| Crystal | Functional | Remark | Result |
|---|---|---|---|
| amorphous hafnium-silicon-oxygen (16.7 at.% Hf, 16.7 at.% Si and 66.7 at.% O) | r2SCAN+rVV10 | a learned potential made the glass | average Z*(Hf) 4.52 e; average Z*(O) -2.01 e; average Z*(Si) 3.47 e |
| amorphous tin indium gallium oxide (Sn<sub>0.47</sub>In<sub>0.4</sub>Ga<sub>0.13</sub>O<sub>1.735</sub>) | r2SCAN+rVV10 | a learned potential made the glass | average Z*(Ga) 3.05 e; average Z*(In) 3.36 e; average Z*(O) -2.10 e; average Z*(Sn) 4.03 e |
| amorphous Si-La-O-N (cation ratio Si:La = 61:39, N/(N+O) = 0.2) | r2SCAN+rVV10 | a learned potential made the glass | average Z*(La) 4.02 e; average Z*(N) -2.38 e; average Z*(O) -2.07 e; average Z*(Si) 3.17 e |
| amorphous Ge45Se55 | r2SCAN+rVV10 | a learned potential made the glass | average Z*(Ge) 2.22 e; average Z*(Se) -1.81 e |
| amorphous Zr-Hf-La-O-N (cation ratio Zr:Hf:La = 84:10:6, N/(N+O) = 0.08) | r2SCAN+rVV10 | a learned potential made the glass | average Z*(Hf) 5.12 e; average Z*(La) 4.37 e; average Z*(N) -3.24 e; average Z*(O) -2.62 e; average Z*(Zr) 5.09 e |